At the PBE0 level, Si on Hf's site next to interstitial O in HfO2 (space group Pca21) shows a binding energy for Si_Hf⁺ + O_i⁰ → (Si_Hf–O_i)⁺ (isolated defects minus complex) of 1.19 eV, a binding energy for Si_Hf⁰ + O_i⁰ → (Si_Hf–O_i)⁰ (isolated defects minus complex) of 0.96 eV and a binding energy for Si_Hf⁰ + O_i²⁻ → (Si_Hf–O_i)²⁻ (isolated defects minus complex) of 1.05 eV.

At the DFT (r2SCAN) level, Ge on Y's site next to a vacancy of Y in cubic Y2O3 (space group Ia-3) (remark: Ge_Y–v_Y(+2) can rearrange into a lower defect; the host may rearrange around Ge_Y–v_Y(+2); a lower state of Ge_Y–v_Y(+2) may be missing; the host may rearrange around v_Y(+1)) shows a binding energy for Ge_Y⁺ + V_Y⁺ → (Ge_Y–V_Y)²⁺ (isolated defects minus complex) of 0.48 eV.